Simulation summary

We ran GGA-PBEsol on ordered MgS0.5Se0.5 (space group No. 122) and found that its shear modulus (Hill average) is 16.55 GPa, its Young's modulus (Hill average) is 44.97 GPa, its elastic constant C11 is 65.05 GPa, its elastic constant C12 is 47.03 GPa and its elastic constant C13 is 47.10 GPa.

When Ta2NbN3 (space group No. 189) is calculated with r²SCAN, the density is 12.09 g/cm³, the cohesive energy is 7.44 eV/atom and the states at Fermi level is 0.102 per eV per atom.

We ran HSE on ordered AgAlTe0.5Se1.5 (space group No. 5) and found that its density is 5.028 g/cm³, its mean distance to the nearest neighbour is 2.494 Å, its lattice constant a is 12.67 Å, its lattice constant b is 6.054 Å, its lattice constant c is 6.165 Å and its β of the conventional cell is 117.6 °.

When ordered Ta3W1.5Mo0.5 (space group No. 11) is calculated with r²SCAN, the resistivity times mean free path along worst axis is 9.81 ×10⁻¹⁶ Ω m².

We ran PBEsol+DMFT on Ca2CuF8 (space group No. 12) and found that its largest lasting moment of a d shell in the paramagnet is 0.853 μB and its largest instantaneous moment of a d shell is 1.275 μB.

We ran r²SCAN on InNb6Te3Se5 (space group No. 174) and found that its unscreened plasma energy of free electrons is 1.93 eV, its least unscreened plasma energy over polarisations is 0.64 eV, its lowest plasmon is 0.67 eV, its interband onset is 0.64 eV, its width of clear window above plasmon is 0.00 eV and its sunlight absorbed by an opaque piece is 56 %.

When Ag3P11 (space group No. 8) is calculated with r²SCAN, the Frohlich binding (hole) is 1 meV and the Frohlich binding (electron) is 2 meV.

When Ta2VFe3 (space group R-3m) (+4.5% biaxial strain in the (0001) plane) is calculated with LDA, the magnetic moment is 0.0 μB per atom.

We ran r²SCAN+rVV10 on NaCaBi (space group No. 189) and found that its energy above hull is 0.0 meV/atom, its cohesive energy is 2.80 eV/atom, its density is 5.02 g/cm³ and its formation energy with spin-orbit coupling is -0.816 eV/atom.

When CuCo3Si4O10Cl3 (space group No. 8) is calculated with r²SCAN+U+rVV10, the volume is 13 Å³ per atom.

When ZrSe3 monolayer in contact with TiC(100) is calculated with r²SCAN+rVV10 with HSE06 band edges (remark: this method failed a lab check: a barrier's change between two contacts, against spectra), the electron barrier is 0.657 eV and the hole barrier is 0.567 eV.

When isokite (CaMg(PO4)F) is calculated with r²SCAN shifted to the HSE06 gap, the onset of direct absorption at 1 per μm is 8.39 eV, the calculated onset above band gap is 0.70 eV, the onset of direct absorption at 10 per μm is 8.97 eV, the direct absorption at 589 nm is 0.00 per μm and the efficiency of an ideal solar cell 0.5 μm thick by direct absorption is 0.0 %.